DFT results

tetragonal NaCa2GdTe4 in I4/mmm, #139; r2SCAN; cell volume V (16 atoms) 513.3 Å³
La2Ni2In in P4/mbm; PET-OMat-S (machine-learned potential); cell volume V (10 atoms) 227.3 Å³
orthorhombic Ge3SiTe4 in Pmn2_1, #31; r2SCAN+rVV10; cell volume V 421.1 Å³; number of formula units Z 2
orthorhombic ScSi3N5 in Pnma, #62; r2SCAN; cell volume V 418.7 Å³; number of formula units Z 4
monoclinic FeSiO3(OH) in Pm, #6; r2SCAN; cell volume V 56.42 Å³; number of atoms in the cell 7
tetragonal Fr2NbBr4Cl2 in I4/mmm, #139; r2SCAN+rVV10; cell volume V 614.5 Å³; number of atoms in the cell 18; volume per atom 34.14 Å³
CaI2 in Pnma; HSE06; cell volume V 520.3 Å³; number of atoms in the cell 12
tetragonal BaRu6O12 in I4/m, #87; r2SCAN; cell volume V (Z = 4) 923.4 Å³
cubic Lu7SbSe7 in F-43m, #216; r2SCAN; cell volume V (Z = 4) 1462 Å³; volume per atom 24.36 Å³
rhombohedral Ba3As2O8 in R-3m, #166; PBEsol; cell volume V (hexagonal axes) 603.6 Å³; number of formula units Z 3
cubic Ba2AuAs in Fm-3m, #225; HSE06; cell volume V (Z = 4) 510.2 Å³
hexagonal Li2As in P-62c, #190; r2SCAN; cell volume V (18 atoms) 280.6 Å³
orthorhombic Lu2RhCoC2 in Pmmm, #47; PET-OMat-S (machine-learned potential); cell volume V 89.39 Å³; number of formula units Z 1; volume per atom 14.90 Å³
cubic LaPdP in F-43m, #216; PET-OMat-S (machine-learned potential); cell volume V (12 atoms) 277.4 Å³
monoclinic C16H12F4N2 in P2_1/c, #14; r2SCAN+rVV10; cell volume V 647.4 Å³; number of formula units Z 2
monoclinic V4Rh3Pt2 in C2/m, #12; r2SCAN; cell volume V (18 atoms) 250.4 Å³; volume per atom 13.91 Å³
hexagonal LaAuGe in P6_3mc, #186; r2SCAN; cell volume V 143.1 Å³; number of atoms in the cell 6; volume per atom 23.85 Å³
double perovskite Ba2TmNbO6; r2SCAN; cell volume V 592.8 Å³; number of atoms in the cell 40; volume per atom 14.82 Å³
tetragonal magnesium antimonate (MgSb2O6) in P4_2/mnm, #136; HSE06; cell volume V (Z = 2) 200.9 Å³; volume per atom 11.16 Å³
SrCaAg2Cu2Si4 in C222; PBEsol; cell volume V 354.4 Å³; number of formula units Z 2
orthorhombic Cd3ZnO4 in Pmn2_1, #31; r2SCAN+rVV10; cell volume V 237.6 Å³; number of formula units Z 2; volume per atom 14.85 Å³
YCdCu in I4mm; LDA; cell volume V (6 atoms) 114.9 Å³
cubic SrBaTi2O6 in Fm-3m, #225; PBE; cell volume V 504.2 Å³; number of atoms in the cell 40; volume per atom 12.60 Å³
Si6I7Br7 in P1; r2SCAN+D4; cell volume V (20 atoms) 751.0 Å³; volume per atom 37.55 Å³